DFT results

r2SCAN predicts that AgAs3O8 (space group C2/m) (remark: has imaginary modes) has a most imaginary phonon frequency of -45 cm-1, a highest phonon frequency of 969 cm-1 and a highest longitudinal phonon frequency at gamma of 969 cm-1.
r2SCAN predicts that Sr3Te2O9 (space group P63/mmc) (remark: has imaginary modes) has a most imaginary phonon frequency of -126 cm-1 and a highest phonon frequency of 802 cm-1.
r2SCAN predicts that the strontium iridium niobium oxide Sr2IrNbO6 (space group C2/m) (remark: has imaginary modes) has a most imaginary phonon frequency of -47 cm-1 and a highest phonon frequency of 829 cm-1.
r2SCAN+rVV10 gives tachyhydrite (CaMg2Cl6·12H2O) (remark: has imaginary modes) a most imaginary phonon frequency of -229 cm-1, a highest phonon frequency of 3788 cm-1 and a highest longitudinal phonon frequency at gamma of 3788 cm-1.
r2SCAN gives YRh5 intermetallic (space group P6/mmm) (remark: has imaginary modes) a most imaginary phonon frequency of -71 cm-1 and a highest phonon frequency of 297 cm-1.
r2SCAN gives the lanthanum copper palladium oxide La2CuPdO6 (space group P21/c) (remark: has imaginary modes) a most imaginary phonon frequency of -75 cm-1.
r2SCAN gives TmRhIn intermetallic (space group P-62m) (remark: has imaginary modes) a most imaginary phonon frequency of -40 cm-1 and a highest phonon frequency of 204 cm-1.
r2SCAN predicts that SrHfP2O8 (space group P-3) (remark: has imaginary modes) has a most imaginary phonon frequency of -66 cm-1, a highest phonon frequency of 1230 cm-1 and a highest longitudinal phonon frequency at gamma of 1229 cm-1.
r2SCAN+U gives the tantalum vanadium oxide Ta2VO6 (space group P-31m) (remark: has imaginary modes) a most imaginary phonon frequency of -41 cm-1 and a highest phonon frequency of 735 cm-1.